In2 Ni3 Sn1 [No. 191] by DFT-r2SCAN -> mean Bader basin volume (Ni) 13.4 Å³, mean Bader basin volume (In) 19.6 Å³, mean Bader basin volume (Sn) 22.5 Å³
LaCo2AsN [Cmcm], (100) surface, ending in LaCo2AsN over LaCo2AsN by DFT-r2SCAN -> moment within spheres of topmost atoms (Co) 1.36 μB
K2Au2P2Se6 [C2/m] by HSE06+SOC -> undoped carriers of each sign (900 K) 2.2e+15 per cm³
Mn1 O6 Te1 Zn1 [No. 149] by DFT-r2SCAN -> largest atomic moment 2.47 μB, magnetisation 0.00 T, lead of parallel spins over the best other order -6 meV per magnetic atom
1T-TiS2 [P-3m1] by GW (G0W0@HSE06) -> calculated least direct gap 1.31 eV, quasiparticle weight at valence top 0.75, quasiparticle weight at conduction bottom 0.73
Y3Mg2RhIr2Sn [Amm2] by DFT-r2SCAN -> bulk modulus 102 GPa
CoNi2Ir [P2/m] by DFT-r2SCAN -> volume 12 Å³ per atom
Ir1 Mg2 O8 Rh1 [No. 65], calculated at 300 K by DFT-r2SCAN -> median speed (heat carriers along the worst direction) 2.4 km/s, median lifetime (heat carriers along the worst direction) 17 ps